First-principles data

crystal; symmetry; method; remark; total magnetic moment [μB per formula unit]
Ag2TaSbO6; P2_1/c; r2SCAN+rVV10; -; 0.00
FeO(OH); R3m; r2SCAN+U; -; 0.00
dysprosium cobalt boride Dy2Co5B4; Fmmm; DFT-r2SCAN; 4f moments left out; 0.47
calcium silver vanadium oxide CaAg2VO4; P4_2/mcm; r2SCAN+U; -; 0.00
IrNi8 intermetallic; I4/mmm; DFT (LDA); -; 5.21
Sc4CoRu3 intermetallic; I4/mmm; DFT-r2SCAN; -; 0.00
silver manganese fluoride AgMnF6; P-1; r2SCAN+U; -; 2.0
manganese uranium oxide MnUO4; Imma; r2SCAN+U; -; 5.00